Computed values

Within r2SCAN+rVV10, Nb3SI3Br3Cl (P3m1, #156) is found to have an exfoliation energy of 16.1 meV/Å^2, an energy per atom required to isolate a layer from the bulk of 68 meV per atom and a vacuum level shift ΔE_vac across the layer of 0.43 eV. Within r2SCAN+D4, Sb3Se4 (C2/m, #12) is found to have an exfoliation energy of 15.4 meV/Å^2 and an exfoliation energy excluding the vdW contribution of 4.3 meV/Å^2. germanium selenide (GeSe) (Pca2_1, #29) was studied in r2SCAN+D4, where its exfoliation energy equals 22.9 meV/Å^2. Gd2SeBr2 (R-3m, #166) was studied in r2SCAN+D4, where its exfoliation energy equals 10.4 meV/Å^2. Mn2CoO6 (C2/m, #12) was studied in r2SCAN+U+rVV10, where its exfoliation energy equals 21.8 meV/Å^2, its energy per atom required to isolate a layer from the bulk equals 51 meV per atom, its ionisation energy I of the free-standing layer equals 8.84 eV and its χ (monolayer) equals 6.83 eV. Within r2SCAN+rVV10, Sn2TeSe6 (C2/m, #12) is found to have an exfoliation energy of 17.4 meV/Å^2, an energy per atom required to isolate a layer from the bulk of 75 meV per atom and an ionisation energy I of the free-standing layer of 5.81 eV. Within r2SCAN+rVV10, Bi2O6C4 (C2/m, #12) is found to have an exfoliation energy of 30.5 meV/Å^2, an energy per atom required to isolate a layer from the bulk of 86 meV per atom and an ionisation energy I of the free-standing layer of 5.17 eV. Within r2SCAN+rVV10, SeOF (P1, #1) is found to have an exfoliation energy of 17.1 meV/Å^2, an energy per atom required to isolate a layer from the bulk of 52 meV per atom, an E_exf (unrelaxed layer) of 22.1 meV/Å^2, a vacuum level shift ΔE_vac across the layer of 1.48 eV and an out-of-plane distance between a layer's outermost nuclei of 2.80 Å. Within r2SCAN+rVV10, tin diselenide (SnSe2) (R-3m, #166) is found to have an exfoliation energy of 17.1 meV/Å^2. Ge2As2Se5 (P-3m1, #164) was studied in r2SCAN+rVV10, where its exfoliation energy equals 20.3 meV/Å^2.